First-principles data

Crystal & Space group & Case & Functional & Result \\
\hline
AcNiGe$_2$ & No. 59 & - & r2SCAN & density 8.60 g/cc; E$_{hull}$ (compound itself excluded from the hull) 30 meV/atom; cohesion energy 4.68 eV/atom; DOS at the Fermi level 0.47 per eV per atom \\
tetragonal copper manganese arsenide & - & - & r²SCAN+rVV10 & density 7.22 g/cc; E$_{hull}$ (compound itself excluded from the hull) 54 meV/atom; cohesion energy 3.80 eV/atom; DOS at the Fermi level 0.15 per eV per atom \\
RbTa$_2$AsS$_2$ & No. 194 & - & r²SCAN+rVV10 & density 8.31 g/cc; cohesion energy 5.53 eV/atom; DOS at the Fermi level 0.13 per eV per atom \\
BaAu$_2$H$_2$ & No. 160 & - & PBEsol & density 9.12 g/cc; DOS at the Fermi level 0.21 per eV per atom \\
SiBS$_3$ & No. 147 & - & r2SCAN & density 2.14 g/cc; E$_{hull}$ (compound itself excluded from the hull) 148 meV/atom; cohesion energy 4.44 eV/atom \\
SnSb$_2$Te & No. 166 & spin polarisation off & r²SCAN+rVV10 & density 6.79 g/cc; cohesion energy 2.94 eV/atom; DOS at the Fermi level 0.214 per eV per atom \\
CoCr5S8 & P-1 & - & r2SCAN & density 4.20 g/cc; E$_{hull}$ (compound itself excluded from the hull) 17 meV/atom; cohesion energy 4.23 eV/atom \\
SrRh$_6$Tl$_4$ & No. 187 & - & r2SCAN & density 11.67 g/cc; cohesion energy 3.81 eV/atom; DOS at the Fermi level 0.94 per eV per atom \\
Hf$_3$CoOs$_3$Si$_2$ & No. 189 & - & r2SCAN & density 14.55 g/cc; E$_{hull}$ (compound itself excluded from the hull) 78 meV/atom; cohesion energy 7.09 eV/atom; DOS at the Fermi level 0.58 per eV per atom \\
UMoC & No. 166 & - & r2SCAN & density 13.22 g/cc; cohesion energy 6.20 eV/atom; DOS at the Fermi level 0.942 per eV per atom \\
Li$_{15}$Ca$_5$LaF$_{28}$ & No. 99 & - & r2SCAN & density 3.19 g/cc; cohesion energy 4.86 eV/atom \\
BiTi2NCl2 & P-3m1 & - & optB86b-vdW & density 5.65 g/cc; E$_{hull}$ (compound itself excluded from the hull) 108 meV/atom; DOS at the Fermi level 0.41 per eV per atom \\